At the revTPSS level, Ni7PdSi8 (space group #8) shows an average DOS within approximately ±0.4 eV of the Fermi level of 0.289 states/eV per atom.